compound  space group  method  calculated energy band gap [eV]
C4H8N6  P21/c  HSE  4.30
InAl₂BP₄  P3m1  TM  0.29